{"compound": "hexagonal antiperovskite Ba3SbN", "space_group": "P63/mmc, hexagonal", "method": "derived from diffusion Monte Carlo on cohesion (with LDA's fixed nodes) and from the RPA on formation and cohesion (on r2SCAN's orbitals)", "RPA underestimation of the cohesive energy [eV atom⁻¹]": 0.04}
{"compound": "Ca4P2O", "space_group": "I4/mmm", "method": "derived from diffusion Monte Carlo on cohesion (with LDA's fixed nodes) and from the RPA on formation and cohesion (on r2SCAN's orbitals)", "RPA underestimation of the cohesive energy [eV atom⁻¹]": 0.25}
{"compound": "orthorhombic SrCaAl4O8", "space_group": "Imm2, orthorhombic", "method": "derived from diffusion Monte Carlo on cohesion (with LDA's fixed nodes) and from the RPA on formation and cohesion (on r2SCAN's orbitals)", "RPA underestimation of the cohesive energy [eV atom⁻¹]": 0.32}
{"compound": "cubic barium fluoride", "space_group": "Fm-3m, cubic", "method": "derived from diffusion Monte Carlo on cohesion (with LDA's fixed nodes) and from the RPA on formation and cohesion (on r2SCAN's orbitals)", "RPA underestimation of the cohesive energy [eV atom⁻¹]": 0.20}
{"compound": "hexagonal beryllium nitride", "method": "derived from diffusion Monte Carlo on cohesion (with LDA's fixed nodes) and from the RPA on formation and cohesion (on r2SCAN's orbitals)", "RPA underestimation of the cohesive energy [eV atom⁻¹]": 0.14}
{"compound": "tetragonal Ba8P5H", "space_group": "I-4, tetragonal", "method": "derived from diffusion Monte Carlo on cohesion (with LDA's fixed nodes) and from the RPA on formation and cohesion (on r2SCAN's orbitals)", "RPA underestimation of the cohesive energy [eV atom⁻¹]": 0.08}
{"compound": "SrSeO3", "space_group": "P21/m", "method": "derived from diffusion Monte Carlo on cohesion (with LDA's fixed nodes) and from the RPA on formation and cohesion (on r2SCAN's orbitals)", "RPA underestimation of the cohesive energy [eV atom⁻¹]": 0.17}